Simulation summary

Crystal  Symmetry  System  Theory  Peak thermoelectric power factor per relaxation time at 900 K for a thermopower magnitude of 100 μV/K or more [×10¹⁰ W/(m K² s)]
Cd2 Se1 Te3 Zn2  No. 5  CB electrons  r2SCAN + SOC  6.2